DFT results

At the r²SCAN level, hexagonal PZr (P6₃/mmc) shows a net magnetic moment μ of 0.00 μ_B/atom.
According to r2SCAN+rVV10, AgCl₆CsSc (C2) has a net magnetic moment μ of 0.11 μ_B/atom.
At the HSE level, Rh₃Ru₅ (Im3̄m) (on the lattice of Ru5Co3) (remark: doubtful) shows a net magnetic moment μ of 1.49 μ_B/atom.
At the r²SCAN level, CrCuPt₆ (Fm3̄m) shows a net magnetic moment μ of 0.00 μ_B/atom.
At the r2SCAN+rVV10 level, Ag3RuCl6 (P2/m) (remark: the magnetic order is undecided) shows a net magnetic moment μ of 0.09 μ_B/atom.
At the r2SCANh level, CdHfN2 (R-3m) shows a net magnetic moment μ of 0.00 μ_B/atom.
At the r²SCAN level, BaMn2Cr2F12 (Pn-3m) shows a net magnetic moment μ of 0.94 μ_B/atom.
According to r²SCAN, MgCoGe (P4/nmm) has a net magnetic moment μ of 0.00 μ_B/atom.